Formula; Symmetry; System; Theory; Remark; Result
W2MnFe3; R-3m; -; DFT-r2SCAN; -; "states at Fermi level with spin-orbit coupling 0.77 per eV per atom; cohesive energy with spin-orbit coupling 5.22 eV/atom"
RhTe6Cl3; R-3c; -; HSE06+D3; -; formation energy -0.5 eV/atom
Sc2ZrPt2; P4/mbm; -; DFT-r2SCAN; -; "wavelength (dip in reflectance) 400 nm; reflectance (dip in reflectance) 39 %"
tetragonal Y6PdAl2; P4_2/mnm, No. 136; -; DFT-r2SCAN; -; formation energy -0.4 eV/atom
orthorhombic MgBeO2; Pna2_1, No. 33; F substitutional on O (FO), Wyck. 4a, frac. coords. 0.11 0.15 0.43, most defect-favoring growth limit; r²SCAN with HSE06 band edges; further charges may be stable; formation energy with Fermi level at valence band top (charge +1) -4.02 eV
CaPd6Bi6; Immm; -; DFT-r2SCAN; -; volume 22 Å³/atom
Ni2AgAu; P2/m; -; DFT (LDA); -; formation energy 0.2 eV/atom
orthorhombic Zr3MoIr2; Cmmm, No. 65; -; DFT-HSE06; -; bulk modulus 199 GPa